Computed values

scheelite LiYF₄ was studied in r2SCAN, where its computed aV (lowest direct gap) equals -5.67 eV and its bulk modulus of elasticity equals 86.4 GPa. As measured, it has a bulk modulus of 81 GPa.
Lu₂O₂S (space group No. 164) was studied in r2SCAN, where its computed aV (lowest direct gap) equals -3.28 eV and its bulk modulus of elasticity equals 137 GPa.
Within r2SCAN+rVV10, MgTe (space group No. 166) is found to have a computed aV (lowest direct gap) of 2.20 eV and a bulk modulus of elasticity of 12.9 GPa.